Calculated properties

| Crystal | Symmetry | Functional | Remark | Result |
|---|---|---|---|---|
| YRhCu4 | Cmmm, no. 65 | r²SCAN | - | C11 208 GPa; C12 107 GPa; C13 90.0 GPa; C22 213 GPa; C23 98.7 GPa; C33 262 GPa |
| V3GaC | Pm-3m, no. 221 | MS-B86bl | doubtful | V/N 12.6 Å³ per atom |